Simulation summary

* Ni25Ge9 in P-3: r2SCAN density of states at the Fermi level 0.63 per eV per atom
* K2Si4O9 in P63/m: r2SCAN splitting of the top two valence bands 0.00 eV
* Zr6ON5 in C2/m: r2SCAN second-order elastic constant C46 45.7 GPa
* linzhiite (iron disilicide): r2SCAN bulk resistivity times mean free path along the axis where the product is largest 34.2 ×10⁻¹⁶ Ω m², degree of transport spin polarisation 6 %
* orthorhombic dimanganese nitride in Pnnm, No. 58, (001) in-plane biaxial strain of +2%, no out-of-plane cell relaxation: r2SCAN N(E) within ~0.2 eV of EF 0.486 states/eV per atom, DOS spin polarization near EF 13.47 %, highest spin moment of any atom 2.744 Bohr magnetons, strain energy 11.34 meV/atom, avg. in-plane stress (+ = tension) 8.869 GPa; vs lab value: unstrained Mn2N (ξ-Fe2N type, Pbcn): ordered moment = 1.4 μB (for Mn, 230 K, neutron diffraction)
* Mn5O8 in R-3m: r²SCAN+U magnetic moment per atom 0.69 μ_B/atom
* BaPd2Zn2 in I4/mmm: r2SCAN avg. Bader charge (Ba) 1.27 e, avg. Bader charge (Pd) -0.84 e, avg. Bader charge (Zn) 0.20 e
* monoclinic Ga₄In₂N₄SbAs in C2, No. 5: SCAN (remark: doubtful: it includes the strain energy of another functional's geometry) E_form -0.13 eV per atom